Simulation summary

Sc3Sb2Te (space group Immm) by Eliashberg theory (on r2SCAN's linear response, with PBEsol's spin-orbit correction) → Sommerfeld constant from r2SCAN with any spin-orbit coupling correction included 6.37 mJ/(mol K²), anisotropic Eliashberg Tc (r2SCAN, with any spin-orbit correction) 0.0 K, electron-phonon coupling constant λ 0.20, Tc from the isotropic Eliashberg equations using r2SCAN with any SOC correction applied 0.0 K, electron–phonon coupling constant times mean square phonon energy (r2SCAN, including any spin–orbit correction) 83 meV², logarithmic average phonon frequency ω_log in r2SCAN, including any spin-orbit correction 18.0 meV
C7H4CoO2S (space group C2/c) by r2SCAN+rVV10 → AFM ordering temperature (TN) 48 K, mean-field critical temperature 323 K, ΘCW -359 K, magnon band width 54 meV, speed of the fastest magnons 26 km/s
CaCl2·6H2O (space group P321) by r2SCAN+rVV10 → K0 28 GPa
BeMgK2As2 (space group Ibam) by r²SCAN → electron effective mass me* along the a direction 0.20 m_e, electron mass parallel to the c-axis 0.21 m_e, electron effective mass along b 0.24 m_e
Bi2ScAlO6 (space group P21/c) by r²SCAN → electron m* at 4° relative to the a–b plane normal 0.47 m_e, electron effective mass along b 0.65 m_e, electron m* at 4° relative to the a axis 1.1 m_e
TaNb3As2P2 (space group Cm) by r²SCAN → volume 16.7 A^3/atom
GaInAg (space group F-43m) by r²SCAN → reflectivity (450 nm) 86 %, reflectivity (550 nm) 83 %, reflectivity (633 nm) 82 %, reflectivity (650 nm) 82 %
indium disilicate (In2Si2O7) (space group C2/m) by r²SCAN → fixed-lattice dE_CBM/dT at 300 K -0.29 meV/K, zero-point renormalization of the conduction band minimum at fixed lattice parameters -169 meV, fixed-lattice ΔE_CBM(300 K) -219 meV